crystal & symmetry & system & method & result \\
\hline
B2Nb3 & P4/mbm & - & HSE06 & lowest optical phonon at the zone centre (negative if imaginary) 198.3 cm⁻¹ \\
CuLuSe3Sr & Cmcm & point defect Zr_Lu, 1 in every 6 substituted & r²SCAN & net spin moment of the cell 1 μB; largest spin moment on one atom 0.570 μB \\
K2PbS4Zr & P2/m & - & r²SCAN+rVV10 & mean electron mass 0.77 m_e \\
BrF2HgRb & P21/m & - & r²SCAN+rVV10 & energy above hull 45 meV/atom; cohesive energy 2.79 eV/atom; density 5.57 g/cm³; formation energy with spin-orbit coupling -1.816 eV/atom \\
Cs2Fe2Mo6O24Zr & P-1 & - & r²SCAN+U & largest atomic moment 4.03 μB; magnetisation 0.00 T; lead of parallel spins over the best other order -3 meV per magnetic atom \\
BaBiLaO6Sr & Pc & - & r²SCAN & energy above hull 24 meV/atom; cohesive energy 5.28 eV/atom; density 6.77 g/cm³; formation energy with spin-orbit coupling -2.527 eV/atom \\
AtBrCd & P21/m & - & r²SCAN+rVV10 & energy above hull 14 meV/atom; density 6.46 g/cm³; formation energy with spin-orbit coupling -0.720 eV/atom \\
Ge4Nb3U2 & Pnma & - & r²SCAN & nearest neighbours (Nb–Ge) 2.64 Å; nearest neighbours (Ge–Ge) 2.66 Å; nearest neighbours (U–Ge) 2.87 Å \\